r2SCAN+rVV10 gives a LaYO3 (100)/MnF2 (100) junction a W_sep of 1.39 J m⁻², a smallest cross-interface atomic separation of 1.96 Å and an interface dipole barrier of -1.96 eV.
DFT (r2SCAN) predicts that CdSn3Sr2 (space group Cm, no. 8) has an electron-phonon interaction constant lambda of 0.437 and an electronic mean free path ℓ at 300 K of 5.157 nm.
r2SCAN+SOC predicts that electron carriers in cotunnite-type S2Th has a (PF/τ)_max (300 K) of 3.8 ×10¹⁰ W/(m K² s), a (PF/τ)_max (600 K) of 9.8 ×10¹⁰ W/(m K² s) and a (PF/τ)_max (900 K) of 17 ×10¹⁰ W/(m K² s).
DFT (r2SCAN) predicts that KNaCrO4 (space group P3m1) has an E_hull of 18 meV per atom, an energy of cohesion of 4.49 eV/atom and a ρ_calc of 2.80 g/cm^3.